formula  symmetry  functional  result
Zr2GeSiO8  P-4m2  AM05  cell volume V 297.0 Å³; number of formula units Z 1
Zr3Ru3SiAs2  P-62m  r2SCAN meta-GGA  unit cell volume (Z = 1) 145.5 Å³
SrMoO4  I4_1/amd  DFT (PBEsol)  volume of the conventional unit cell (24 atoms) 396.5 Å³; volume per atom 16.52 Å³
Zn4Te3Se  Pmm2  HSE06+D3  unit cell volume (8 atoms) 209.0 Å³
Pb2RuSnO6  P4/mmm  DFT (PBE)  volume of the unit cell 133.5 Å³; number of atoms in the cell 10; volume per atom 13.35 Å³
Hf2Si  I4/mcm  r2SCAN meta-GGA  cell volume 222.4 Å³; number of formula units Z 4
zincblende BAs  -  LAK  unit cell volume (8 atoms) 112.4 Å³; volume per atom 14.05 Å³
Ta2W2Cu  I4/mmm  HSE06 hybrid DFT  unit-cell volume 159.9 Å³; number of formula units Z 2
Sc3TcAl3Ge2  P-62m  r2SCAN meta-GGA  volume of the conventional unit cell 158.4 Å³; number of atoms in the cell 9
Mg2CdIn  I4/mmm  r2SCAN meta-GGA  cell volume V 350.1 Å³; number of formula units Z 4; volume per atom 21.88 Å³
Sr2CoGaO5  P1  r2SCAN+U  cell volume V 238.5 Å³; number of formula units Z 2
Mg2Ge  P4/nmm  LAK  cell volume V (6 atoms) 122.8 Å³
AgZn2AlS4  I-4  r2SCAN meta-GGA  unit cell volume 325.9 Å³; number of formula units Z 2
GaSbO4  C2/m  r2SCAN meta-GGA  unit-cell volume (Z = 4) 297.5 Å³; volume per atom 12.40 Å³
RbCu4S3  P4/mmm  r2SCAN meta-GGA  unit cell volume 143.7 Å³; number of atoms in the cell 8
CeNiCd  P-62m  SevenNet-l3i5 (machine-learned potential)  cell volume V 186.6 Å³; number of formula units Z 3